Q: What does HSE06, as a correction to r²SCAN+rVV10 give for a (11-20) slab of CdAl₄As₄Se (space group #160)?
A: The surface ionisation energy by HSE06 is 5.78 eV and the surface electron affinity by HSE06 at the most stable face is 3.60 eV.

Q: What does HSE06, as a correction to r²SCAN+rVV10 give for a (0001) slab of MnSbF₉ (space group #147) (remark: about 0.6 eV less on a face of like energy)?
A: The surface ionisation energy by HSE06 is 11.80 eV and the surface electron affinity by HSE06 at the most stable face is 6.95 eV.